Simulation summary

[HSE06 with spin-orbit coupling where it matters, averaged at 300 K, over all directions] AgSbS [Pnma]: HSE06 mean hole effective mass mh* = 0.42 mₑ